## KInCl2 (R-3m)
DFT-LDA results
remark: doubtful: it relaxed to a cell whose proportions differ from the given one's by over 8%
unit cell volume (hexagonal axes, Z = 3): 390.9 Å³

## HfZrAg10 (I4/mmm)
r2SCAN+rVV10 results
volume of the conventional unit cell: 425.1 Å³
number of formula units Z: 2

## 2H-SiC (P63mc)
DFT (PBE) results
volume of the conventional unit cell: 41.84 Å³
number of formula units Z: 2

## CoNi3 (R-3m)
r2SCAN+rVV10 results
cell volume V (hexagonal axes, Z = 3): 125.2 Å³

## SnSrHf2O6 (Amm2)
MACE-MPA-0 (machine-learned potential) results
conventional cell volume (20 atoms): 289.4 Å³
volume per atom: 14.47 Å³

## SrVF6 (R-3m)
hybrid DFT (HSE06) results
volume of the conventional unit cell (hexagonal axes, Z = 3): 310.8 Å³

## VWO4 (I-4m2)
rev-vdW-DF2 results
conventional cell volume (12 atoms): 124.8 Å³
volume per atom: 10.40 Å³

## RbIn(OH)4 (C2)
DFT (r2SCAN) results
volume of the conventional unit cell: 221.6 Å³
number of atoms in the cell: 20
volume per atom: 11.08 Å³

## CuCl (I41/amd)
MACE-MPA-0 (machine-learned potential) results
cell volume (Z = 8): 401.6 Å³

## BaRhAs2 (R-3m)
r2SCAN+SOC results
volume of the unit cell (hexagonal axes, Z = 3): 273.2 Å³

## Hf2S (P63/mmc)
DFT (r2SCAN) results
unit-cell volume (Z = 2): 116.3 Å³
volume per atom: 19.38 Å³

## SrBi4Te4 (P-3m1)
r2SCAN+rVV10 results
volume of the unit cell (Z = 1): 319.2 Å³

## Sr2Zr3O8 (C2/m)
DFT (PBEsol) results
unit cell volume (Z = 2): 393.1 Å³
volume per atom: 15.12 Å³

## Sr3Th6Sn2Bi3Sb4 (P31m)
r2SCAN+rVV10 results
unit cell volume: 621.4 Å³
number of atoms in the cell: 18

## Pb2HgSnTe4 (P2/m)
LAK results
unit cell volume (Z = 1): 282.2 Å³

## β-Mg17Al12
DFT (r2SCAN) results
unit cell volume (58 atoms): 1144 Å³
volume per atom: 19.73 Å³

## AlIn3N4 (P-43m)
mBEEF results
volume of the unit cell: 113.3 Å³
number of formula units Z: 1

## ZrRu6P4 (P-6m2)
DFT (r2SCAN) results
unit cell volume: 150.3 Å³
number of formula units Z: 1
volume per atom: 13.66 Å³

## KLi2P (Pmmn)
LAK results
cell volume V (Z = 2): 170.8 Å³

## PtSnS (Pca21)
DFT (PBEsol) results
volume of the conventional unit cell: 228.3 Å³
number of formula units Z: 4

## cubic double perovskite Sr2AlNbO6
r2SCAN+rVV10 results
unit cell volume (Z = 4): 468.8 Å³

## Pb6Zn2S3Se5 (Pm)
PET-OMAD-S (machine-learned potential) results
unit cell volume: 423.1 Å³
number of formula units Z: 1
volume per atom: 26.44 Å³

## La3CuSnSe7 (P63)
PET-OMAD-S (machine-learned potential) results
cell volume V: 621.7 Å³
number of atoms in the cell: 24
volume per atom: 25.90 Å³

## FeB2 (P6/mmm)
DFT (r2SCAN) results
unit cell volume: 24.36 Å³
number of atoms in the cell: 3

## Ta2NbPO10 (Pmm2)
SevenNet-l3i5 (machine-learned potential) results
volume of the conventional unit cell (14 atoms): 166.9 Å³

## SrCaZnGa (F-43m)
DFT (PBEsol) results
unit-cell volume (Z = 4): 412.9 Å³
volume per atom: 25.80 Å³

## BaPb3Br4F4 (P4mm)
r2SCAN+rVV10 results
cell volume V: 271.1 Å³
number of formula units Z: 1

## Ir2PtNiAl2 (P4mm)
PET-OMat-S (machine-learned potential) results
unit-cell volume (Z = 1): 81.70 Å³
volume per atom: 13.62 Å³

## MoSeTe (P-3m1)
optB88-vdW results
conventional cell volume (Z = 2): 146.0 Å³

## Sn7Se5Te2 (R-3m)
r2SCAN0+SOC results
cell volume V (hexagonal axes): 1190 Å³
number of formula units Z: 3
volume per atom: 28.34 Å³

## Ba4P2S (I-42d)
r2SCAN+rVV10 results
unit cell volume: 906.6 Å³
number of formula units Z: 4

## Tb4Co4Ge7 (I4/mmm)
DFT (PBE) results
cell volume (Z = 4): 1024 Å³